DFT results

Ag$_3$Cu$_3$SnSb (Pmm2, #25), +2% biaxial strain in the (001) plane / DFT (PBEsol) / density of states N(E) averaged over approximately E$_F$ ± 0.2 eV 0.234 states/eV per atom / E(ε) − E(0) 4.797 meV/atom / ⟨σ$_∥$⟩ (tension positive) 2.285 GPa
SnTa2O6 (C2/c) / r2SCAN meta-GGA / density 8.20 g/cm3 / energy relative to the most stable decomposition products -28 meV/atom / cohesive energy per atom 6.77 eV/atom